When monoclinic AlGaO₈P₂ (C2) is calculated with r2SCAN (remark: without LO-TO splitting), the highest phonon wavenumber at q = 0 (without LO–TO splitting) is 1208 cm⁻¹.

We ran HSE06 on rhombohedral F₆GeK₂Mn (R-3) (ε_biax = -1% in the (0001) plane) and found that its mean atomic volume is 15.7 Å3/atom.

We ran r²SCAN+rVV10 on hexagonal Bi₅La₃Mn (P6₃/mcm) and found that its m(Mn) is 4.16 Bohr magnetons.

We ran r²SCAN+U and HSE06 on beta-CeF₄K and found that its static dielectric constant is 8.8.

We ran r2SCAN on LaNi3Au2 (P6/mmm) and found that its μ_0M_s is 0.026 T and its electron spin polarisation at εF is -34 %.

When PdAuIn4 (P4/mmm) is calculated with r2SCAN, the density of electronic states at εF is 0.30 per eV per atom.

We ran r2SCAN on CuFeI4 (I-4) (remark: not the ground state) and found that its magnetic moment is 0.83 μB/atom.

When cubic Mg₆NSn₂ (Fm-3m) is calculated with r2SCAN, the ε2 at 0.5 eV excluding the intraband (Drude) term is 36, the ε2 at 0.75 eV excluding the intraband (Drude) term is 9.4, the ε2 at 1 eV excluding the intraband (Drude) term is 3.9, the ε2 at 1.25 eV excluding the intraband (Drude) term is 13, the ε2 at 1.5 eV excluding the intraband (Drude) term is 18 and the ε2 at 2 eV excluding the intraband (Drude) term is 27.